Q: What does r²SCAN give for Co<sub>5</sub>InGa<sub>4</sub> (P4/mmm, #123)?
A: The cell volume V is 123.8 Å³ and the number of formula units Z is 1.

Task: estimate the r²SCAN result for Hf3C (Immm).
Answer: unit cell volume 146.2 Å³ and number of atoms in the cell 8

Q: What does r²SCAN give for Pr<sub>4</sub>Zn<sub>2</sub>P<sub>2</sub>O<sub>5</sub> (P6<sub>3</sub>mc, #186)?
A: The unit cell volume is 451.4 Å³ and the number of formula units Z is 2.

Task: estimate the HSE result for Pb<sub>2</sub>CN<sub>2</sub>Br<sub>2</sub> (C2/m, #12).
Answer: conventional cell volume 335.9 Å³ and number of atoms in the cell 14

Task: estimate the MACE-MPA-0 (machine-learned potential) result for LaNi<sub>2</sub>In (Pmma, #51).
Answer: unit-cell volume (Z = 2) 156.9 Å³ and volume per atom 19.62 Å³

Q: What does r2SCAN+U give for Li3V5O10 (P1)?
A: The cell volume (18 atoms) is 179.1 Å³.

Task: estimate the LDA result for PbF3 (Fm-3m).
Answer: unit cell volume (Z = 8) 693.0 Å³

Task: estimate the GGA-PBE result for CSi<sub>4</sub> (Imma, #74).
Answer: unit-cell volume (Z = 4) 318.6 Å³ and volume per atom 15.93 Å³

Q: What does PET-OMat-S (machine-learned potential) give for FeCoTi2 (Fm-3m)?
A: The volume of the unit cell (Z = 4) is 208.8 Å³ and the volume per atom is 13.05 Å³.

Q: What does r2SCAN+D3(BJ) give for C12H10Cl2CdN2O4 (P-1)?
A: The cell volume is 337.0 Å³ and the number of formula units Z is 1.

Task: estimate the r²SCAN result for Mg<sub>3</sub>Au (P6<sub>3</sub>/mmc, #194).
Answer: cell volume (Z = 2) 151.5 Å³ and volume per atom 18.94 Å³

Task: estimate the r2SCAN+rVV10 result for A15 Ti<sub>3</sub>Au.
Answer: unit cell volume (8 atoms) 130.4 Å³

Q: What does SevenNet-l3i5 (machine-learned potential) give for SrAl<sub>2</sub>Si<sub>2</sub> (P-3m1, #164)?
A: The volume of the unit cell is 114.2 Å³ and the number of formula units Z is 1.

Task: estimate the r2SCAN+rVV10 result for Au2TlBi4 (P42/mnm).
Answer: cell volume (14 atoms) 399.7 Å³

Q: What does r²SCAN give for HfIrBe (P-62m, #189)?
A: The cell volume V (9 atoms) is 135.5 Å³ and the volume per atom is 15.05 Å³.

Q: What does WC give for LiBe<sub>2</sub>Ge<sub>2</sub> (P4/nmm, #129)?
A: The unit cell volume (Z = 2) is 144.3 Å³.

Task: estimate the r2SCAN-L result for Sr2Ge (P-62m).
Answer: volume of the conventional unit cell 301.9 Å³, number of formula units Z 3 and volume per atom 33.55 Å³

Task: estimate the r2SCAN+D3(BJ)-ATM result for Li2AcBS4 (I-42m).
Answer: unit cell volume (16 atoms) 299.8 Å³

Q: What does PBE+U give for AgMnRhO<sub>4</sub> (Imma, #74)?
A: The volume of the unit cell (28 atoms) is 347.5 Å³.

Q: What does rev-vdW-DF2 give for ZnPI (P21/m)?
A: The cell volume (Z = 2) is 163.0 Å³ and the volume per atom is 27.16 Å³.

Q: What does r²SCAN give for TlSe-type InGaSe2 (I4/mcm)?
A: The cell volume V is 417.4 Å³, the number of formula units Z is 4 and the volume per atom is 26.09 Å³.

Task: estimate the r2SCAN+rVV10 result for InAl<sub>3</sub>P<sub>4</sub> (R3m, #160).
Answer: volume of the unit cell (hexagonal axes) 518.9 Å³ and number of formula units Z 3

Q: What does r²SCAN give for Ag<sub>6</sub>Au<sub>2</sub>In (C2/c, #15)?
A: The unit-cell volume (Z = 4) is 647.6 Å³ and the volume per atom is 17.99 Å³.

Task: estimate the r²SCAN result for Ag<sub>2</sub>CuSn (Pmn2<sub>1</sub>, #31).
Answer: volume of the unit cell 138.5 Å³, number of formula units Z 2 and volume per atom 17.31 Å³

Task: estimate the revTPSS result for Sb<sub>2</sub>InGaS<sub>6</sub> (R3, #146).
Answer: cell volume V (hexagonal axes) 710.9 Å³ and number of formula units Z 3

Task: estimate the r²SCAN result for Mg<sub>7</sub>CdO<sub>8</sub> (R-3m, #166).
Answer: conventional cell volume (hexagonal axes) 466.4 Å³ and number of formula units Z 3

Q: What does r2SCAN+U give for Fe<sub>2</sub>Si<sub>2</sub>O<sub>7</sub> (P2<sub>1</sub>/c, #14)?
A: The unit cell volume is 664.8 Å³ and the number of formula units Z is 4.

Task: estimate the r2SCAN+rVV10 result for Cs3BiTe4 (P1).
Answer: unit cell volume (Z = 1) 359.6 Å³ and volume per atom 44.95 Å³

Q: What does r²SCAN give for Ca5Ag2Sn5 (C2/m)?
A: The volume of the conventional unit cell is 647.3 Å³ and the number of atoms in the cell is 24.

Q: What does mBEEF give for Hf<sub>4</sub>Si<sub>2</sub>GeZn (P-6m2, #187)?
A: The conventional cell volume (8 atoms) is 153.9 Å³.

Task: estimate the GGA-PBEsol result for Ti3Al (P63/mmc).
Answer: unit cell volume 128.7 Å³ and number of atoms in the cell 8

Task: estimate the GGA-PBEsol result for ScZn2 (P63/mmc).
Answer: unit cell volume 194.0 Å³, number of atoms in the cell 12 and volume per atom 16.17 Å³